r2SCAN+rVV10 predicts that Ir2VO7 [Cc] has a unit cell volume (Z = 4) of 415.2 Å³ and a volume per atom of 10.38 Å³. r2SCAN+rVV10 predicts that BeCu$_2$SiTe$_4$ [I-42m] has a unit cell volume of 396.2 Å³, a number of formula units Z of 2 and a volume per atom of 24.76 Å³. PBE+D3(BJ) predicts that 2H-WSSe [P6$_3$mc] has a unit cell volume (Z = 2) of 111.1 Å³. r²SCAN gives the calcium silver vanadium oxide CaAg$_2$V$_4$O$_{12}$ [P4/nbm] a unit cell volume (Z = 2) of 531.2 Å³.